DFT results

AgInSn2 intermetallic in P4/mmm, applied [100]–[001] shear of +2.25%; r²SCAN; frequency of the lowest Γ-point optical mode (negative values denote imaginary frequencies) 23.97 cm-1
lanthanum ruthenium germanide LaRuGe2 in P2_1/m; r²SCAN; rigidity modulus 51.6 GPa; Young's modulus of elasticity 134 GPa; Poisson ratio 0.30; density ρ 7.74 g/cm³; bulk modulus of elasticity 109 GPa; universal anisotropy factor A_U 0.37
ZrGeAs in P4/nmm; r²SCAN; computed band gap E_g 0.00 eV
potassium zinc bromide K3ZnBr5 in I4/mcm; r2SCAN+rVV10; energy above the hull (EAH) 7 meV atom⁻¹; cohesive energy (E_coh) 2.99 eV per atom; density ρ 3.46 g/cm³
CsRb3Br4 in Pm-3m; r2SCAN+rVV10; m_e* (DOS) 0.38 m₀; N_c at room temperature 6e+18 per cm³; energy separation between the two lowest conduction bands 0.90 eV; hole effective mass m_p* 2.0 m₀; DOS effective mass m*_DOS (holes) 11 m₀; effective valence band density of states (300 K) 9.4e+20 per cm³
palladium vanadium telluride Pd3V4Te16 in C2/m; r2SCAN+rVV10; minimum V–Te interatomic distance 2.58 Å; minimum Pd–Te interatomic distance 2.68 Å
cesium lithium mercury sulfide CsLiHgS2 in Cmme, temperature: 300 K; r2SCAN+rVV10; frequency at which the normalised accumulated lattice thermal conductivity for 100 nm crystallites reaches 50% 39 cm-1; frequency at which the normalised accumulated lattice thermal conductivity for 100 nm crystallites reaches 90% 127 cm-1
Zn2TeS in P-4m2, holes; HSE06+SOC; Seebeck coefficient α for a doping density of 1e+18/cm³ at 900 K 620 uV/K; Seebeck coefficient α for a doping density of 1e+19/cm³ at 900 K 426 uV/K; Seebeck coefficient α for a doping density of 1e+20/cm³ at 900 K 258 uV/K; Seebeck coefficient α for a doping density of 1e+21/cm³ at 900 K 147 uV/K